Calculated properties

rhombohedral Ni₂MnRhO₆ (space group R3) by r2SCAN+U => logarithmic volume derivative of the magnetic moment 0.92, B 209 GPa
tetragonal Ni₉CuSb₂ (space group P4/mmm) by r²SCAN => logarithmic volume derivative of the magnetic moment 2.05, B 190 GPa
tetragonal CrRhPt₁₄ (space group P4/mmm) by r²SCAN => logarithmic volume derivative of the magnetic moment 6.15, B 255 GPa
MgFeSiO₄ olivine by r2SCAN+U => logarithmic volume derivative of the magnetic moment 0.05, B 133 GPa
orthorhombic chromium phosphide (CrP) (space group Pnma) by r²SCAN => logarithmic volume derivative of the magnetic moment 1.25, B 84.8 GPa
Ti2CrGa (space group P4/mmm) by r²SCAN => logarithmic volume derivative of the magnetic moment 3.80, B 139 GPa
Sr2ZnRuO6 (space group I4/m) by r²SCAN => logarithmic volume derivative of the magnetic moment 0.05, B 149 GPa
orthorhombic YCo₂AsN (space group Cmcm) by r²SCAN => logarithmic volume derivative of the magnetic moment 2.27, B 159 GPa